Simulation summary

## LaFe<sub>2</sub>B<sub>2</sub> (lanthanum iron boride) [I4/mmm]
r2SCAN results
Fermi-level DOS projected onto La 5d orbitals (per eV per La atom): 0.45
Fermi-level DOS projected onto La 4f orbitals (per eV per La atom): 0.047
Fermi-level DOS projected onto Fe 3d orbitals (per eV per Fe atom): 0.77
Fermi-level DOS projected onto B 2p orbitals (per eV per B atom): 0.070

## Sc<sub>2</sub>ZnGa<sub>2</sub> intermetallic [C2/m]
r2SCAN results
Fermi-level DOS projected onto Sc 3d orbitals (per eV per Sc atom): 0.76
Fermi-level DOS projected onto Zn 3d orbitals (per eV per Zn atom): 0.014
Fermi-level DOS projected onto Ga 4s orbitals (per eV per Ga atom): 0.014
Fermi-level DOS projected onto Ga 4p orbitals (per eV per Ga atom): 0.21

## TiNbMoPd intermetallic [P4mm]
r2SCAN results
Fermi-level DOS projected onto Ti 3d orbitals (per eV per Ti atom): 0.94
Fermi-level DOS projected onto Nb 4d orbitals (per eV per Nb atom): 1.00
Fermi-level DOS projected onto Mo 4d orbitals (per eV per Mo atom): 0.33
Fermi-level DOS projected onto Pd 4d orbitals (per eV per Pd atom): 0.31

## Y<sub>3</sub>Mg<sub>3</sub>Rh<sub>2</sub>Al intermetallic [P-62m]
r2SCAN results
Fermi-level DOS projected onto Y 4d orbitals (per eV per Y atom): 0.85
Fermi-level DOS projected onto Rh 4d orbitals (per eV per Rh atom): 0.33
Fermi-level DOS projected onto Al 3p orbitals (per eV per Al atom): 0.68

## Pd<sub>2</sub>GaBi intermetallic [Pmmn]
r2SCAN results
Fermi-level DOS projected onto Pd 4d orbitals (per eV per Pd atom): 0.21
Fermi-level DOS projected onto Ga 4s orbitals (per eV per Ga atom): 0.089
Fermi-level DOS projected onto Ga 4p orbitals (per eV per Ga atom): 0.35
Fermi-level DOS projected onto Bi 6s orbitals (per eV per Bi atom): 0.060
Fermi-level DOS projected onto Bi 6p orbitals (per eV per Bi atom): 0.48

## CaLaPdSn<sub>2</sub> intermetallic [C2/m]
r2SCAN results
Fermi-level DOS projected onto Ca 3d orbitals (per eV per Ca atom): 0.24
Fermi-level DOS projected onto La 5d orbitals (per eV per La atom): 0.65
Fermi-level DOS projected onto La 4f orbitals (per eV per La atom): 0.075
Fermi-level DOS projected onto Pd 4d orbitals (per eV per Pd atom): 0.23
Fermi-level DOS projected onto Sn 5s orbitals (per eV per Sn atom): 0.015
Fermi-level DOS projected onto Sn 5p orbitals (per eV per Sn atom): 0.41

## YPd<sub>2</sub>Sn<sub>2</sub> intermetallic [P4/nmm]
r2SCAN results
Fermi-level DOS projected onto Y 4d orbitals (per eV per Y atom): 0.82
Fermi-level DOS projected onto Pd 4d orbitals (per eV per Pd atom): 0.27
Fermi-level DOS projected onto Sn 5s orbitals (per eV per Sn atom): 0.060
Fermi-level DOS projected onto Sn 5p orbitals (per eV per Sn atom): 0.42

## Mn2AuGe2 [Pmma]
r2SCAN results
Fermi-level DOS projected onto Mn 3d orbitals (per eV per Mn atom): 0.44
Fermi-level DOS projected onto Au 5d orbitals (per eV per Au atom): 0.094
Fermi-level DOS projected onto Ge 4s orbitals (per eV per Ge atom): 0.046
Fermi-level DOS projected onto Ge 4p orbitals (per eV per Ge atom): 0.30

## Sc<sub>12</sub>Co<sub>5</sub>Te (scandium cobalt telluride) [Immm]
r2SCAN results
Fermi-level DOS projected onto Sc 3d orbitals (per eV per Sc atom): 0.41
Fermi-level DOS projected onto Co 3d orbitals (per eV per Co atom): 0.26
Fermi-level DOS projected onto Te 5s orbitals (per eV per Te atom): 0.008
Fermi-level DOS projected onto Te 5p orbitals (per eV per Te atom): 0.037

## Y<sub>2</sub>NiPtSi<sub>4</sub> (yttrium nickel platinum silicide) [Amm2]
r2SCAN results
Fermi-level DOS projected onto Y 4d orbitals (per eV per Y atom): 0.51
Fermi-level DOS projected onto Ni 3d orbitals (per eV per Ni atom): 0.32
Fermi-level DOS projected onto Pt 5d orbitals (per eV per Pt atom): 0.16
Fermi-level DOS projected onto Si 3p orbitals (per eV per Si atom): 0.20

## Y<sub>2</sub>Pd<sub>4</sub>CuP<sub>3</sub> (yttrium palladium copper phosphide) [P-4m2]
r2SCAN results
Fermi-level DOS projected onto Y 4d orbitals (per eV per Y atom): 0.50
Fermi-level DOS projected onto Pd 4d orbitals (per eV per Pd atom): 0.25
Fermi-level DOS projected onto Cu 3d orbitals (per eV per Cu atom): 0.11
Fermi-level DOS projected onto P 3p orbitals (per eV per P atom): 0.32

## Y3PdPt8 [R3m]
r2SCAN results
Fermi-level DOS projected onto Y 4d orbitals (per eV per Y atom): 0.64
Fermi-level DOS projected onto Pd 4d orbitals (per eV per Pd atom): 0.33
Fermi-level DOS projected onto Pt 5d orbitals (per eV per Pt atom): 0.58

## La<sub>8</sub>As<sub>3</sub>PSe<sub>4</sub> [R-3m]
r2SCAN+rVV10 results
Fermi-level DOS projected onto La 5d orbitals (per eV per La atom): 0.62
Fermi-level DOS projected onto La 4f orbitals (per eV per La atom): 0.11
Fermi-level DOS projected onto As 4s orbitals (per eV per As atom): 0.001
Fermi-level DOS projected onto As 4p orbitals (per eV per As atom): 0.072
Fermi-level DOS projected onto P 3p orbitals (per eV per P atom): 0.060
Fermi-level DOS projected onto Se 4p orbitals (per eV per Se atom): 0.062

## calcium diantimonide (CaSb<sub>2</sub>) [Cmcm]
r2SCAN+rVV10 results
Fermi-level DOS projected onto Ca 3d orbitals (per eV per Ca atom): 0.11
Fermi-level DOS projected onto Sb 5s orbitals (per eV per Sb atom): 0.020
Fermi-level DOS projected onto Sb 5p orbitals (per eV per Sb atom): 0.25

## Y<sub>2</sub>Ni<sub>4</sub>ZnP<sub>3</sub> (yttrium nickel zinc phosphide) [P-4m2]
r2SCAN results
Fermi-level DOS projected onto Y 4d orbitals (per eV per Y atom): 0.46
Fermi-level DOS projected onto Ni 3d orbitals (per eV per Ni atom): 0.49
Fermi-level DOS projected onto Zn 3d orbitals (per eV per Zn atom): 0.014
Fermi-level DOS projected onto P 3p orbitals (per eV per P atom): 0.26

## YAu2Sn [Fm-3m]
r2SCAN results
Fermi-level DOS projected onto Y 4d orbitals (per eV per Y atom): 0.42
Fermi-level DOS projected onto Au 5d orbitals (per eV per Au atom): 0.050
Fermi-level DOS projected onto Sn 5s orbitals (per eV per Sn atom): 0.079
Fermi-level DOS projected onto Sn 5p orbitals (per eV per Sn atom): 0.31

## WNbTe₄ [Cm]
r2SCAN+rVV10 results
Fermi-level DOS projected onto Nb 4d orbitals (per eV per Nb atom): 0.62
Fermi-level DOS projected onto W 5d orbitals (per eV per W atom): 0.57
Fermi-level DOS projected onto Te 5s orbitals (per eV per Te atom): 0.012
Fermi-level DOS projected onto Te 5p orbitals (per eV per Te atom): 0.25

## Au<sub>2</sub>ZnSb (gold zinc antimonide) [R-3m]
r2SCAN results
Fermi-level DOS projected onto Au 5d orbitals (per eV per Au atom): 0.10
Fermi-level DOS projected onto Zn 3d orbitals (per eV per Zn atom): 0.008
Fermi-level DOS projected onto Sb 5s orbitals (per eV per Sb atom): 0.030
Fermi-level DOS projected onto Sb 5p orbitals (per eV per Sb atom): 0.74

## Pd<sub>8</sub>SiTe<sub>2</sub> [C2/m]
r2SCAN results
Fermi-level DOS projected onto Pd 4d orbitals (per eV per Pd atom): 0.25
Fermi-level DOS projected onto Si 3p orbitals (per eV per Si atom): 0.26
Fermi-level DOS projected onto Te 5s orbitals (per eV per Te atom): 0.049
Fermi-level DOS projected onto Te 5p orbitals (per eV per Te atom): 0.46

## Sc<sub>3</sub>HfBi<sub>4</sub> intermetallic [Cmmm]
r2SCAN+rVV10 results
Fermi-level DOS projected onto Sc 3d orbitals (per eV per Sc atom): 0.46
Fermi-level DOS projected onto Hf 5d orbitals (per eV per Hf atom): 0.78
Fermi-level DOS projected onto Bi 6s orbitals (per eV per Bi atom): 0.004
Fermi-level DOS projected onto Bi 6p orbitals (per eV per Bi atom): 0.085

## Cu<sub>3</sub>Ga<sub>2</sub> intermetallic [C2/m]
r2SCAN results
Fermi-level DOS projected onto Cu 3d orbitals (per eV per Cu atom): 0.094
Fermi-level DOS projected onto Ga 4s orbitals (per eV per Ga atom): 0.11
Fermi-level DOS projected onto Ga 4p orbitals (per eV per Ga atom): 0.30

## La2Pd3GaSn4 [P-4m2]
r2SCAN results
Fermi-level DOS projected onto Sn 5p orbitals (per eV per Sn atom): 0.30

## BaRh2GaGe [I4mm]
r2SCAN results
Fermi-level DOS projected onto Ba 5d orbitals (per eV per Ba atom): 0.37
Fermi-level DOS projected onto Rh 4d orbitals (per eV per Rh atom): 0.30
Fermi-level DOS projected onto Ga 4s orbitals (per eV per Ga atom): 0.061
Fermi-level DOS projected onto Ga 4p orbitals (per eV per Ga atom): 0.25
Fermi-level DOS projected onto Ge 4s orbitals (per eV per Ge atom): 0.036
Fermi-level DOS projected onto Ge 4p orbitals (per eV per Ge atom): 0.29

## Mg<sub>2</sub>HfZr<sub>3</sub>N<sub>6</sub> (magnesium hafnium zirconium nitride) [C2/m]
r2SCAN results
Fermi-level DOS projected onto Hf 5d orbitals (per eV per Hf atom): 0.39
Fermi-level DOS projected onto Zr 4d orbitals (per eV per Zr atom): 0.54
Fermi-level DOS projected onto N 2p orbitals (per eV per N atom): 0.096

## LaPd<sub>2</sub>Si<sub>2</sub> (lanthanum palladium silicide) [I4/mmm]
r2SCAN results
Fermi-level DOS projected onto La 5d orbitals (per eV per La atom): 0.61
Fermi-level DOS projected onto La 4f orbitals (per eV per La atom): 0.069
Fermi-level DOS projected onto Pd 4d orbitals (per eV per Pd atom): 0.32
Fermi-level DOS projected onto Si 3p orbitals (per eV per Si atom): 0.35

## TbCr<sub>4</sub>Al<sub>8</sub> intermetallic [I4/mmm]
r2SCAN results
Fermi-level DOS projected onto Tb 5d orbitals (per eV per Tb atom): 0.41
Fermi-level DOS projected onto Cr 3d orbitals (per eV per Cr atom): 0.40
Fermi-level DOS projected onto Al 3p orbitals (per eV per Al atom): 0.14

## CrRh<sub>5</sub>Pt<sub>6</sub> intermetallic [Immm]
r2SCAN results
Fermi-level DOS projected onto Cr 3d orbitals (per eV per Cr atom): 1.09
Fermi-level DOS projected onto Rh 4d orbitals (per eV per Rh atom): 1.53
Fermi-level DOS projected onto Pt 5d orbitals (per eV per Pt atom): 1.00

## La<sub>2</sub>Ni<sub>9</sub>Si (lanthanum nickel silicide) [Cmmm]
r2SCAN results
Fermi-level DOS projected onto La 5d orbitals (per eV per La atom): 0.30
Fermi-level DOS projected onto La 4f orbitals (per eV per La atom): 0.047
Fermi-level DOS projected onto Ni 3d orbitals (per eV per Ni atom): 0.70
Fermi-level DOS projected onto Si 3p orbitals (per eV per Si atom): 0.37

## ZrPt<sub>4</sub>In intermetallic [Cmcm]
r2SCAN results
Fermi-level DOS projected onto Zr 4d orbitals (per eV per Zr atom): 0.34
Fermi-level DOS projected onto Pt 5d orbitals (per eV per Pt atom): 0.15
Fermi-level DOS projected onto In 5s orbitals (per eV per In atom): 0.027
Fermi-level DOS projected onto In 5p orbitals (per eV per In atom): 0.32

## Mn4CoRu3 [P4/mmm]
r2SCAN results
Fermi-level DOS projected onto Mn 3d orbitals (per eV per Mn atom): 0.35
Fermi-level DOS projected onto Co 3d orbitals (per eV per Co atom): 0.33
Fermi-level DOS projected onto Ru 4d orbitals (per eV per Ru atom): 0.80

## AgSe (silver selenide) [Cmcm]
r2SCAN+rVV10 results
Fermi-level DOS projected onto Ag 4d orbitals (per eV per Ag atom): 0.15
Fermi-level DOS projected onto Se 4p orbitals (per eV per Se atom): 0.48

## Ce<sub>2</sub>Np<sub>2</sub>S<sub>7</sub> (cerium neptunium sulfide) [Imm2]
r2SCAN results
Fermi-level DOS projected onto Ce 5d orbitals (per eV per Ce atom): 0.062
Fermi-level DOS projected onto Ce 4f orbitals (per eV per Ce atom): 2.47
Fermi-level DOS projected onto Np 6d orbitals (per eV per Np atom): 0.093
Fermi-level DOS projected onto Np 5f orbitals (per eV per Np atom): 1.22
Fermi-level DOS projected onto S 3p orbitals (per eV per S atom): 0.095